| crystal | symmetry | measured | theory | remark | enthalpy of formation [eV/atom] |
|---|---|---|---|---|---|
| SrPdAu<sub>4</sub> intermetallic | F-43m, #216 | - | DFT-r2SCAN | - | -0.4 |
| BaSr<sub>4</sub>La intermetallic | Amm2, #38 | - | PET-OMat-S (machine-learned potential) | - | 0.1 |
| iron tantalum telluride FeTa<sub>4</sub>Te<sub>4</sub> | Pbam, #55 | - | r²SCAN+rVV10 | - | -0.4 |
| rubidium sodium aluminum fluoride Rb<sub>2</sub>NaAl<sub>6</sub>F<sub>21</sub> | C2, #5 | - | DFT-r2SCAN | - | -3.7 |
| Ga2CS | P-4m2 | - | RPA@r²SCAN | - | -0.3 |
| cesium sodium phosphide CsNa<sub>2</sub>P | R-3m, #166 | - | rev-vdW-DF2 | doubtful: it includes the strain energy of another functional's geometry | -0.3 |
| Sc<sub>2</sub>NbWC<sub>3</sub>H | R3m, #160 | - | DFT-r2SCAN | - | -0.6 |
| actinium silver nickel oxide Ac<sub>2</sub>AgNiO<sub>6</sub> | P2<sub>1</sub>/c, #14 | - | r²SCAN+U | - | -2.2 |
| magnesium manganese titanium oxide Mg<sub>2</sub>MnTi<sub>3</sub>O<sub>8</sub> | R-3m, #166 | - | DFT-r2SCAN | - | -3.0 |
| RbEuS2 | R-3m | - | r²SCAN+rVV10 | - | -1.9 |
| ScPd intermetallic | Fm-3m, #225 | ScPd (phase not stated): formation enthalpy -179 kJ/mol (298 K, high temperature calorimetry) | DFT-r2SCAN | - | -0.6 |
| CaMg<sub>4</sub>Hg<sub>3</sub>Si<sub>8</sub>P<sub>16</sub> | I-4, #82 | - | r²SCANh | - | -0.4 |
| copper cobalt fluoride CuCoF<sub>5</sub> | C2/c, #15 | - | r²SCAN+U | - | -2.0 |
| manganese molybdenum selenide MnMoSe<sub>4</sub> | Cm, #8 | - | r²SCAN+rVV10 | - | -0.6 |
| potassium neptunium tin oxide K<sub>2</sub>NpSnO<sub>6</sub> | Fm-3m, #225 | - | DFT-r2SCAN | - | -2.5 |
| wolframite-type ScTaO<sub>4</sub> | - | - | r²SCAN+rVV10 | - | -3.5 |
| CsBi(CO3)2 | C2/c | - | DFT-r2SCAN | - | -1.6 |
| manganese zinc carbide Mn<sub>2</sub>ZnC | P6<sub>3</sub>/mmc, #194 | - | DFT-r2SCAN | - | -0.1 |
| YbPt2Si2 | I4/mmm | - | DFT-r2SCAN | - | -1.0 |
| CdMg<sub>2</sub>OTe<sub>2</sub> | C222, #21 | - | DFT-HSE06 | - | -1.0 |
| YScCuAg | F-43m | - | DFT (LDA) | - | -0.3 |
| Mg<sub>8</sub>Ni<sub>2</sub>Pt intermetallic | C2/m, #12 | - | DFT-r2SCAN | - | -0.2 |
| Pd4SeS7 | P3m1 | - | rVV10 | - | -0.3 |
| AlInPSb | Pm | - | PBEsol+D3(BJ) | doubtful: it includes the strain energy of another functional's geometry | -0.1 |